Computed values

With r²SCAN, we obtain for Ba14 Ca1 N6 Na21 in C2/m a conventional cell volume of 3420 Å³ and a number of atoms in the cell of 84. With r2SCAN+rVV10, we obtain for Co2 Rh1 Ti1 in P4/mmm a volume of the conventional unit cell (4 atoms) of 47.98 Å³. Calculations on S2 Se4 W3 in P3m1 with GFN1-xTB (tight binding) (remark: doubtful: it relaxed to a cell whose proportions differ from the given one's by over 8%) yield a volume of the conventional unit cell (Z = 1) of 168.0 Å³ and a volume per atom of 18.67 Å³. Calculations on SrNi2As2 in P4/nmm with PET-OMat-S (machine-learned potential) yield a cell volume (10 atoms) of 174.6 Å³ and a volume per atom of 17.46 Å³. With r2SCAN+rVV10, we obtain for Pb2SnGeS5 in Cmc21 a volume of the unit cell of 877.7 Å³ and a number of formula units Z of 4. With HSE, we obtain for Ga2 N1 Y6 in Fm-3m a unit cell volume of 864.7 Å³ and a number of atoms in the cell of 36. With GGA-PBEsol, we obtain for Co1 Cu4 in C2/m a conventional cell volume (10 atoms) of 111.2 Å³ and a volume per atom of 11.12 Å³. With PET-OMat-S (machine-learned potential), we obtain for Ba4Cd in I4/m a volume of the conventional unit cell (Z = 2) of 534.8 Å³ and a volume per atom of 53.48 Å³.